Simulation summary

We ran spin-polarised G0W0@r²SCAN on trigonal LaMnSbO₆ (No. 149) (start: r²SCAN) and found that its E(lowest empty d) − E_CBM (G0W0, r2SCAN starting point) is 0.00 eV.